Computed values

MACE-MPA-0+D3(BJ) (machine-learned potential) predicts that t-ZrO<sub>2</sub> has a unit-cell volume of 69.18 Å³ and a number of atoms in the cell of 6. optB88-vdW predicts that In3PAs2 (I-4m2) has a unit cell volume of 347.0 Å³ and a number of atoms in the cell of 12. r2SCAN+rVV10 gives Sr3AsN (Cmcm) a conventional cell volume of 522.8 Å³ and a number of formula units Z of 4. MACE-MPA-0 (machine-learned potential) predicts that HfSn<sub>3</sub>Se<sub>8</sub> (Cmmm, no. 65) has a unit cell volume of 643.3 Å³, a number of formula units Z of 2 and a volume per atom of 26.80 Å³.